Simulation summary

At the r2SCAN level, lead(II) oxide (PbO) (P4/ncc) shows a ρ of 7.33 g/cm³, an energy relative to the most stable decomposition products of 22 meV per atom and a cohesive energy of 4.03 eV/atom. In the lab, PbO (phase not stated) shows a density of 9.5 g/cm³ (293 K) and a cohesive energy of 661.5 kJ/mol, or 3.428 eV per atom (298 K).
At the r2SCAN level, Sc₂BaO₄ (C2/c) shows a distance to the convex hull of 0.0 meV per atom, a cohesive energy of 6.67 eV/atom and a ρ of 4.94 g/cm³.
According to r2SCAN+rVV10, Ga₂SrTe₄ (Cccm) has an E_f of -0.88 eV/atom.
At the r2SCAN+rVV10 level, RbAgPu2Cl8 (P2/m) shows an average volume per atom of 30.0 A^3/atom.
At the r2SCAN level, Ga₂Pt₅Fe (Cmmm) shows an average Fe Bader charge of 0.90 e, an average Pt Bader charge of -0.54 e and an average Ga Bader charge of 0.91 e.
According to r2SCAN, praseodymium borate (PrBO₃) (Pnma) has a wavenumber of the most intense infrared band of 1283 cm^-1, an integrated molar absorption coefficient of the strongest IR band of 1166 km/mol, a total IR intensity of 3970 km/mol and a highest polar LO phonon frequency of 1403 cm^-1.
At the r2SCAN level, Zn₂Ir₂VTiMg₂ (P4̄m2) (periodic 1/1 multilayer) shows an E_f of -0.42 eV/atom.
At the r2SCAN level, Ga₃CuIr₄Y₂ (P4̄m2) shows a small-sphere absorption in water over the 400–700 nm range of 15 μm²/μm³ and a small-sphere absorption in water over the 700–1350 nm range of 4.8 μm²/μm³.
At the r2SCAN level, Sc2HfFe (Pnma) shows a Fe-site μ_spin magnitude (incl. SOC) of 1.58 μB.
At the r2SCAN level, Fe3C-type Pd₃Si shows an average volume per atom of 14.5 A^3/atom.
According to r2SCAN+U, MnNaK₂F₆ (I4/mmm) has an E_VBM − E_VBM(opposite spin) of 2.30 eV and an energy of the other spin channel's band edge above the conduction band minimum of 2.05 eV.
According to PET-OMAD-S (machine-learned potential), Y3CuIn2Al3 (P-62m) has an average volume per atom of 21.1 A^3/atom.
At the HSE06 level, TiMnNaS₄ (P2/m) shows a calculated spin-resolved band gap (one channel) of 1.35 eV.
At the HSE06 level, Al₃In₂Sc₂N₇ (Cm) (-2.4% uniaxial deformation along [010], cell otherwise fixed) shows a calculated band gap of 3.01 eV.
According to r2SCAN, monazite-type strontium selenate has a calculated lowest direct bandgap of 4.682 eV.
According to r2SCAN+rVV10, magnesium tetrafluoroborate (Mg(BF₄)₂) (C2/c) has an average Bader volume per Mg atom of 4.7 Å³, an average Bader volume per B atom of 1.0 Å³ and an average Bader volume per F atom of 14.7 Å³.
At the r2SCAN level, Na3Y2MnS6 (C2/m) shows a calculated band gap of 0.06 eV.
At the PBEsol level, Cs2IrCl4Br2 (I4/mmm) shows an average volume per atom of 30.1 A^3/atom.
According to r2SCAN, Pt₉IrMn₂ (P4/mmm) has a Mn 3d partial density of states at the Fermi level per eV per Mn atom of 0.21, an Ir 5d partial density of states at the Fermi level per eV per Ir atom of 1.34 and a Pt 5d partial density of states at the Fermi level per eV per Pt atom of 0.96.
According to r2SCAN+rVV10, a-In₀.₅₃Al₀.₂₁Zn₀.₁₆Sn₀.₁O₁.₄₇ (remark: a learned potential made the glass) has a harmonic heat capacity at 500 K of 0.491 J/g·K and a harmonic heat capacity at 600 K of 0.507 J/g·K.
According to r2SCAN, GaZn₂Ni₂ (C2/m) has an unscreened plasma energy of the conduction electrons of 6.28 eV, an unscreened plasma energy (minimum over polarisation directions) of 4.63 eV, a first (lowest) plasmon energy of 15.11 eV, a plasmonic FOM (−Re ε/Im ε) at 633 nm of 0.21, a solar absorptance of an opaque sample of 41 % and a visible light transmittance of a 10 nm film of 37 %.
According to PBEsol, In₂Ni₄Au₂BC (I4/mmm) (remark: without LO-TO splitting) has a top zone-centre optical mode of 713 cm^-1.
At the r2SCAN+U level, Hf₂NiSrO₆ (P2₁) shows a magnetization M of 0.00 μ_B/atom.
According to r2SCAN, Al₅Sc₃ (Cmcm) has a width of the hyperbolic region of 0.00 eV and an average interband dielectric loss factor ε″ over the 800–2500 nm band of 38.
At the r2SCAN+rVV10 level, ordered K₀.₅Na₀.₅YCl₄ (P2/m) shows a conduction-band effective mass of 1.70 m₀.
According to HSE06, the (001) surface of SnN2 (Pa-3) (12.7 Å film) has a calculated band gap of 1.23 eV.
At the PBEsol level, LiAlC (F-43m) shows an E_f of -0.14 eV/atom.
According to r2SCAN, Ru₃Ca₂O₈ (C2/m) has a rate of change of the band gap with pressure of -13.0 meV/GPa, a calculated change in band gap per unit volumetric strain of 1.74 eV, a calculated slope of the minimum direct gap vs. ln(V/V0) of 1.89 eV, a logarithmic volume derivative of the magnetic moment of 0.11 and a modulus of hydrostatic compression of 134 GPa.
According to HISS, GaZr₅HfSb₂ (Amm2) has a calculated band gap of 0.00 eV.
According to r2SCAN, Zr4IrCu (I422) has a principal component of the electric field gradient at the zirconium site of -8.33 ×10²¹ V/m², an EFG asymmetry parameter η at the Zr site of 0.66, a Zr quadrupolar coupling constant CQ (absolute value) of 35.4 MHz, a highest Zr NQR frequency of 9.91 MHz, a principal component of the electric field gradient at the copper site of -1.52 ×10²¹ V/m² and an EFG asymmetry parameter η at the Cu site of 0.00.
At the r2SCAN level, Zn₅Cu₂Sc (Immm) shows a Cu quadrupolar coupling constant CQ (absolute value) of 17.4 MHz and a highest Cu NQR frequency of 8.78 MHz.
According to r2SCAN, La3Pd2Au4 (C2/m) has an incompressibility of 76 GPa.